Calculated properties

- wurtzite MgSe in P63mc, no. 186, Mg-site Ce (Ce(Mg)): r²SCAN+rVV10 with HSE06 band edges (remark: further charges may be stable) unpaired electrons (charge +2) 0.00, unpaired electrons (charge +1) 1, unpaired electrons (charge 0) 2
- hexagonal diamond Si in P63/mmc, interstitial Cu: r²SCAN with HSE06 band edges unpaired electrons (charge +1) 0.00, unpaired electrons (charge 0) 1
- anatase TiO2 in I41/amd, interstitial F: r²SCAN with HSE06 band edges unpaired electrons (charge +3) 0.00, unpaired electrons (charge +2) 1, unpaired electrons (charge +1) 0.00, unpaired electrons (charge -1) 0.00
- tetragonal In2Ba4Te2Se5 in P4/mbm, no. 127, In on the Ba site (In(Ba)), 4g (0.15, 0.66, 0): r²SCAN+rVV10 with HSE06 band edges unpaired electrons (charge +1) 0.00, unpaired electrons (charge 0) 1, unpaired electrons (charge -1) 0.00
- ceria (CeO2) in Fm-3m, interstitial Ce: r²SCAN with HSE06 band edges (remark: further charges may be stable) unpaired electrons (charge +4) 0.00, unpaired electrons (charge +3) 1, unpaired electrons (charge +2) 2
- hexagonal BaTe in P63/mmc, no. 194, Ba vacancy (V(Ba)): r²SCAN+rVV10 with HSE06 band edges unpaired electrons (charge +1) 1, unpaired electrons (charge -1) 1, unpaired electrons (charge -2) 0.00
- orthorhombic MoWO6 in Amm2, no. 38, O vacancy (V(O)), Wyckoff position 4e at (0.5, 0.24, 0.34): r²SCAN with HSE06 band edges (remark: further charges may be stable) unpaired electrons (charge +2) 0.00, unpaired electrons (charge +1) 1
- LaCuHf2N4 in Cmcm, Mg on La's site: r²SCAN with HSE06 band edges (remark: further charges may be stable) unpaired electrons (charge 0) 1, unpaired electrons (charge -1) 0.00
- cubic Al8SbAs7 in F-43m, no. 216, Al-site Mg (Mg(Al)), Wyckoff position 16e at (0.13, 0.13, 0.13): r²SCAN with HSE06 band edges (remark: further charges may be stable) unpaired electrons (charge 0) 1, unpaired electrons (charge -1) 0.00
- orthorhombic Li2Mg2S3O12 in Pbcn, no. 60, O-site N (N(O)), 8d: 0.18, 0.17, 0.74: r²SCAN with HSE06 band edges unpaired electrons (charge +1) 2, unpaired electrons (charge 0) 1, unpaired electrons (charge -1) 0.00
- triclinic AuSeO3Cl in P-1, no. 2, Cl-site S (S(Cl)), lattice site 2i, frac. coords [0.27, 0.2, 0.43]: r²SCAN+rVV10 with HSE06 band edges unpaired electrons (charge +1) 0.00, unpaired electrons (charge 0) 1, unpaired electrons (charge -1) 0.00
- orthorhombic Sn7Ti3O20 in Cmmm, no. 65, Ti-site Nb (Nb(Ti)), 4l site at (0, 0.5, 0.3): r²SCAN with HSE06 band edges (remark: further charges may be stable) unpaired electrons (charge +1) 0.00, unpaired electrons (charge 0) 1